Calculated properties

We ran r2SCAN with HSE06 band edges on an O-site vacancy in potassium metatitanate (space group Cmcm) (lattice site 8e (0.37, 0, 0), growth environment where the defect forms most readily) (remark: further charges may be stable) and found that its formation energy ΔEf with the Fermi level at the center of the bandgap is -0.29 eV. When Tm on Bi's site in rhombohedral Bi2Te3 (space group R-3m) (in the growth that favours it most) is calculated with r2SCAN+rVV10 with HSE06 band edges, the formation energy ΔEf with the Fermi level at the center of the bandgap is 0.06 eV. When H in an interstitial position in Cu2SrGeS4 (space group P3_221) (Δμ at the growth limit of lowest defect ΔHf) is calculated with r2SCAN with HSE06 band edges, the formation energy ΔEf with the Fermi level at the center of the bandgap is 1.53 eV. We ran r2SCAN+rVV10 with HSE06 band edges on a Te-on-Ga antisite defect in GaSc3Te6 (space group Cmc2_1) (Δμ at the growth limit of lowest defect ΔHf) (remark: further charges may be stable) and found that its formation energy ΔEf with the Fermi level at the center of the bandgap is 0.68 eV. We ran r2SCAN with HSE06 band edges on Al incorporated on the Mg sublattice in orthorhombic magnesium silicon nitride (space group Pna2_1) (Δμ at the growth limit of lowest defect ΔHf) and found that its formation energy ΔEf with the Fermi level at the center of the bandgap is 0.11 eV. When Y on Zn's site in Y2ZnO4 (space group C2/m) (in the growth that favours it most) is calculated with r2SCAN with HSE06 band edges, the formation energy ΔEf with the Fermi level at the center of the bandgap is 0.84 eV. When interstitial O in Mg2TiO4 (space group P4122) (in the growth that favours it most) is calculated with r2SCAN with HSE06 band edges (remark: further charges may be stable), the formation energy ΔEf with the Fermi level at the center of the bandgap is 2.76 eV. When Cl on S's site in AgScS2 (space group P-3m1) (in the growth that favours it most) is calculated with r2SCAN with HSE06 band edges (remark: further charges may be stable), the formation energy ΔEf with the Fermi level at the center of the bandgap is 0.71 eV.